Computed values

We ran r²SCAN on the (001) surface plane of In6S7 (P21/m) (remark: may be polar) and found that its surface energy is 0.36 J/m². When negative charge carriers (e⁻) in BaCuLaO3 (Cmcm) is calculated with r²SCAN + spin-orbit coupling, the highest power factor over relaxation time (300 K) is 9.6 ×10¹⁰ W/(m K² s), the highest power factor over relaxation time (600 K) is 18 ×10¹⁰ W/(m K² s) and the highest power factor over relaxation time (900 K) is 26 ×10¹⁰ W/(m K² s). When As4B2In5Sb3 (R3m) is calculated with LDA, the calculated band gap is 0.00 eV. We ran phonons alone in PBEsol, at 300 K, with spin-orbit coupling on α-CTa2 and found that its phonon-limited resistivity at 300 K, with spin-orbit coupling is 28.40 μΩ cm and its mean free path of electrons at 300 K, with spin-orbit coupling is 13.9 nm. When AlNa3O8V2 (P-3m1) is calculated with r²SCAN shifted to the HSE06 gap, the onset of direct absorption at 1 per μm is 4.91 eV, the calculated onset above band gap is 0.07 eV, the onset of direct absorption at 10 per μm is 5.05 eV, the direct absorption at 589 nm is 0.00 per μm and the efficiency of an ideal solar cell 0.5 μm thick by direct absorption is 0.0 %. We ran r²SCAN+rVV10 on BaCuIrSr (R3m) and found that its wavelength (dip in reflectance) is 560 nm and its reflectance (dip in reflectance) is 39 %. We ran r²SCAN+rVV10 on C10H8ClN3O2Zn (P-1) and found that its distance to the next valence band is 0.18 eV. When Cr4Cu2MgS8 (R-3m) is calculated with r²SCAN, the shear modulus is 54.7 GPa, the Young's modulus is 138 GPa, the Poisson ratio is 0.26, the density is 4.06 g/cm³, the hydrostatic bulk modulus is 96.6 GPa and the universal anisotropy index is 0.13.